When MgMoSe4 in P2/c is calculated with r²SCAN, the unit cell volume is 283.4 Å³ and the number of formula units Z is 2.
When Tl2Hg3Te4 in C2/c is calculated with B3LYP (remark: it relaxed far from the starting structure), the unit cell volume is 1619 Å³, the number of formula units Z is 4 and the volume per atom is 44.97 Å³.
When MgAl2 in Cmmm is calculated with EAM (force field), the unit cell volume is 218.9 Å³, the number of atoms in the cell is 12 and the volume per atom is 18.24 Å³.
When Y2CuAl in P4/mmm is calculated with LDA, the unit cell volume is 82.77 Å³ and the number of formula units Z is 1.
When PtNi3O6 in R3 is calculated with BLYP+U, the unit cell volume (hexagonal axes) is 320.9 Å³ and the number of formula units Z is 3.
When LaGa2P3 in P3m1 is calculated with r2SCAN+rVV10, the unit cell volume is 1761 Å³ and the number of atoms in the cell is 78.
We ran r²SCAN on Pd2AsSe in P21/c and found that its unit cell volume is 290.7 Å³, its number of atoms in the cell is 16 and its volume per atom is 18.17 Å³.
When Ba2Pt6GaB in R-3m is calculated with r²SCAN, the unit cell volume (hexagonal axes, Z = 3) is 583.5 Å³.
We ran rVV10 on LuGeTe3 in P-31m and found that its unit cell volume is 334.3 Å³ and its number of atoms in the cell is 10.
We ran PET-MAD-S 1.6 (machine-learned potential) on MoCu in P63/mmc and found that its unit cell volume (Z = 2) is 60.09 Å³ and its volume per atom is 15.02 Å³.
We ran GGA-PBEsol on AlInTeS5 in P1 and found that its unit cell volume is 201.8 Å³, its number of formula units Z is 1 and its volume per atom is 25.22 Å³.
When CaNbB4 in Pbam is calculated with r²SCAN, the unit cell volume is 266.2 Å³, the number of atoms in the cell is 24 and the volume per atom is 11.09 Å³.
We ran LDA on ZnScS2 in R-3m and found that its unit cell volume (hexagonal axes) is 197.6 Å³, its number of formula units Z is 3 and its volume per atom is 16.46 Å³.
We ran GGA-PBEsol on MnFe5Co2 in Pmmm and found that its unit cell volume is 87.36 Å³ and its number of atoms in the cell is 8.
We ran revPBE on T′-phase Nd2CuO4 and found that its unit cell volume is 200.1 Å³, its number of atoms in the cell is 14 and its volume per atom is 14.29 Å³.
We ran HSEsol on Sr2Ti3O8 in C2/m and found that its unit cell volume (Z = 2) is 335.7 Å³ and its volume per atom is 12.91 Å³.